First-principles data

* orthorhombic As1 Ga4 N3 (space group Pmm2, #25): GFN1-xTB (tight binding) cell volume (Z = 1) 121.7 Å³
* Co2VSe3 (space group P63/mmc): DFT-r2SCAN unit cell volume (Z = 2) 204.2 Å³
* orthorhombic Bi2 Sn1 Sr2 (space group Cmc21, #36): DFT (LDA) unit cell volume (20 atoms) 676.0 Å³
* tetragonal Co1 Mo1 Ti6 (space group I4/mmm, #139): DFT-r2SCAN volume of the conventional unit cell (Z = 2) 256.2 Å³